Simulation summary

Ca2MnPd7P3 [I-4m2] was studied in r2SCAN, where its G-modulus equals 44.8 GPa, its Young's modulus equals 120 GPa, its Poisson's ratio σ equals 0.34, its mass density equals 7.39 g/cm³, its B equals 128 GPa and its elastic anisotropy (universal index) equals 0.06.
A (10-17) slab of Ag1 La1 S1 Te1 [R-3m, #166] (Ag-terminated, with La beneath, from the bulk band edges) was studied in r2SCAN+rVV10, where its surface ionisation energy equals 4.71 eV.
Br1 Cs2 I5 Mn1 [I4mm, #107] was studied in PBEsol, where its transverse acoustic velocity vT in polycrystalline form equals 1.073 km s⁻¹ and its Debye temperature ΘD from the average sound velocity equals 105.8 K.
Within r2SCAN+rVV10, Cl6 Li1 Pb2 Rb1 [R3, #146] is found to have an energy spacing of the two uppermost valence bands of 0.99 eV.
HP1-SiS2 [P21/c] (+1.6% uniaxial strain along [010]) was studied in HSE06+BSE, where its lowest direct exciton binding energy equals 0.734 eV and its refractive index at 589 nm including excitonic effects equals 2.316.
Within r2SCAN, Ag5 F8 La1 [I-4m2, #119] is found to have a K/μ of 8.64, a longitudinal wave speed cL of 3.67 km s⁻¹, a shear wave velocity of 1.16 km s⁻¹, an average speed of sound of 1.32 km s⁻¹, a characteristic Debye temperature Θ of 159 K and a minimum lattice thermal conductivity of 0.54 W/(m·K).
Within HSE06+SOC, electrons as charge carriers in Mg1 Mo1 N2 [P6₃/mmc, #194] is found to have a Seebeck coefficient at 300 K and a carrier concentration of 1e+18 cm⁻³ of -598 μV/K, a Seebeck coefficient at 300 K and a carrier concentration of 1e+19 cm⁻³ of -400 μV/K, a Seebeck coefficient at 300 K and a carrier concentration of 1e+20 cm⁻³ of -202 μV/K and a Seebeck coefficient at 300 K and a carrier concentration of 1e+21 cm⁻³ of -41 μV/K.
Within r2SCAN+rVV10 with HSE06 band edges, FeP₂(010) with a Cu₃Sn(100) overlayer (remark: this method failed a lab check: a barrier's change between two metals on one substrate) is found to have a ΦBn of 0.321 eV and a ΦBp of 1.29 eV.
Ba1 Pd2 Sr1 Tl4 [Amm2, #38] was studied in r2SCAN, where its wavelength at the reflectance minimum equals 670 nm and its dip reflectivity R_dip equals 52 %.
Within r2SCAN, Bi1 Sr3 Zn3 [P6₃/m, #176] is found to have a D(EF) of 0.39 per eV per atom.
Within r2SCAN+rVV10, amorphous C72Si28 at 2.176 g/cm³ (remark: a learned potential made the glass) is found to have a harmonic phonon specific heat at 100 K of 0.203 J/(g K), a harmonic phonon specific heat at 150 K of 0.370 J/(g K), a harmonic phonon specific heat at 200 K of 0.526 J/(g K), a harmonic phonon specific heat at 250 K of 0.663 J/(g K), a harmonic phonon specific heat at 300 K of 0.780 J/(g K) and a harmonic phonon specific heat at 400 K of 0.963 J/(g K).
Within r2SCAN+rVV10, F1 H1 [Fm-3m, #225] (pressurized to 1.5 GPa) is found to have an energy at which optical absorption first reaches 10 per micrometre of 4.615 eV, a 589 nm reflectivity of 12.14 %, a n at 589 nm of 2.069, an extinction coefficient at 589 nm of 0.000, a n at 193 nm of 2.585 and an extinction coefficient at 193 nm of 0.784.
ordered Si₀.₅Sn₀.₅ [R-3m, #166] was studied in PBEsol, where its lowest q = 0 optical phonon frequency ν_opt (minus sign if imaginary) equals 43.87 cm^-1.
triclinic HfZrO₄(001) [baddeleyite (001)]/HfO₂(010) [Pbca] was studied in r2SCAN+rVV10 with HSE06 band edges, where its valence-band edge of HfZrO₄ above that of HfO₂ equals 0.50 eV and its conduction-band edge of HfZrO₄ above that of HfO₂ equals -0.15 eV.
Within r2SCAN, Nb2 Ta2 Ti3 [C2/m, #12] is found to have a dNN(Nb–Nb) of 2.74 angstrom, a nearest-neighbour Ta–Nb distance of 2.78 angstrom, a nearest-neighbour Ti–Nb distance of 2.85 angstrom and a nearest-neighbour Ti–Ta distance of 2.85 angstrom.
Bi2 Pd1 Rh1 [P-3m1, #164] was studied in r2SCAN+rVV10, where its E_f equals -0.24 eV/atom.
Within r2SCAN, Ca5 S6 Y1 [C2/m, #12] is found to have an E_f of -2.42 eV/atom.
K2 O4 Ta1 Tl1 [Fmm2, #42] was studied in HSE06, where its calculated bandgap energy equals 4.03 eV.
Within r2SCAN, Ge1 Sc1 Ta1 [I4/mmm, #139] is found to have a D(EF) of 0.67 per eV per atom.
Bi1 Ce1 H2 Ni1 [P6₃/mmc, #194] was studied in r2SCAN, where its Ce 5d PDOS at EF (states/eV/Ce atom) equals 0.16, its Ce 4f PDOS at EF (states/eV/Ce atom) equals 0.31, its Ni 3d PDOS at EF (states/eV/Ni atom) equals 0.19, its Bi 6s PDOS at EF (states/eV/Bi atom) equals 0.004, its Bi 6p PDOS at EF (states/eV/Bi atom) equals 0.12 and its H 1s PDOS at EF (states/eV/H atom) equals 0.024.
Within r2SCAN, Se2 Te1 Zn3 [Imm2, #44] is found to have a lowest q = 0 optical phonon frequency ν_opt (minus sign if imaginary) of 61.14 cm^-1, a mean electronic dielectric constant ε∞ of 6.944 and an orientationally averaged refractive index in the long-wavelength limit of 2.635.
ordered SnS₁.₅Te₀.₅ [P-3m1, #164] was studied in r2SCAN+D3(BJ), where its lowest q = 0 optical phonon frequency ν_opt (minus sign if imaginary) equals 64.67 cm^-1.
Ba5GeN2 [P-62c] was studied in r2SCAN, where its mass density equals 4.87 g/cm³, its energy above the lowest-energy combination of other phases equals 28 meV atom⁻¹, its E_coh equals 3.57 eV/atom and its D(EF) equals 0.08 per eV per atom.
CsTlBa2Br6 [R3] was studied in r2SCAN, where its lowest q = 0 optical phonon frequency ν_opt (minus sign if imaginary) equals 32.18 cm^-1, its mean electronic dielectric constant ε∞ equals 2.808, its orientationally averaged refractive index in the long-wavelength limit equals 1.676 and its linear birefringence (e-ray index minus o-ray index) equals -0.023.
Within r2SCAN, Al2 Cu1 Zr6 [P-62m, #189] is found to have a real part of the dielectric constant at a wavelength of 633 nm of -2.2 and an imaginary part of the dielectric function at 633 nm of 25.
Within r2SCAN+rVV10 with HSE06 band edges, Sb vacancy in CdSbP [C2] is found to have a (+1/0) defect level above the top of the valence band of 0.70 eV and a (+1/0) defect level below the bottom of the conduction band of 0.01 eV.
A F-for-Te substitution (F_Te) in Be1 Te2 Zn1 [Pmn2₁, #31] (Wyckoff position 2a (0, 0.39, 0.27)) was studied in r2SCAN+rVV10 with HSE06 band edges, where its luminescence band width at 300 K for capture of a hole by the defect with charge 0 equals 0.49 eV.
As2 Ca1 Cu4 [R-3m, #166] was studied in r2SCAN, where its principal EFG component Vzz at the Ca site equals -0.56 ×10²¹ V/m², its EFG asymmetry (Ca) equals 0.00, its magnitude of the Ca quadrupole coupling constant equals 0.555 MHz, its Ca NQR frequency ν_NQR (highest line) equals 0.119 MHz, its principal EFG component Vzz at the As site equals 1.31 ×10²¹ V/m² and its EFG asymmetry (As) equals 0.00.
Within r2SCAN+rVV10, Ba1 Mg1 Mn1 Te3 [Cmcm, #63] (300 K) is found to have a frequency at which the normalised accumulated lattice thermal conductivity reaches 50% of 38 cm^-1 and a frequency at which the normalised accumulated lattice thermal conductivity reaches 90% of 85 cm^-1.
Within r2SCAN, Ag4 Au3 In2 [C2/m, #12] is found to have an elastic modulus c44 of 43.3 GPa, an elastic modulus c55 of 23.9 GPa, an elastic modulus c66 of 34.9 GPa, an elastic modulus c15 of 4.7 GPa, an elastic modulus c25 of 7.7 GPa and an elastic modulus c35 of -10.6 GPa.
Within r2SCAN+rVV10 shifted to the HSE06 gap, In2 Mg2 S4 Se1 [P-3m1, #164] is found to have a calculated offset of the absorption onset above the band gap of 0.81 eV, a direct absorption onset at α = 10 μm⁻¹ of 3.39 eV, an optical absorption coefficient for vertical transitions at a wavelength of 589 nm of 0.66 per μm and a maximum theoretical PV efficiency for a 0.5-micrometer-thick absorber (direct absorption only) of 18.4 %.
Within WC, L12-ordered Fe₃Pt is found to have an average DOS within approximately ±0.2 eV of the Fermi level of 1.173 states/eV per atom, an average Fermi velocity of 3.002 10⁵ m/s, a degree of spin polarisation around EF of -55.96 % and a maximum spin magnetic moment on a single atom of 2.750 μB. When it is measured, the ordered moment is 2.7 μB (Cu3Au type, for Fe, 4.2 K, atomically ordered).